{"compound": "Ca2 H6 Hg1", "space_group": "I4/mmm", "method": "PBEsol", "volume of the unit cell [Å³]": 197.3, "number of formula units Z": 2, "volume per atom [Å³]": 10.96}
{"compound": "BaLaZn3In", "space_group": "P3m1", "method": "MACE-MPA-0 (machine-learned potential)", "volume of the unit cell (6 atoms) [Å³]": 165.5}